RbKAgP (#11) was studied in r²SCAN, where its cell volume per atom equals 29.7 A^3/atom.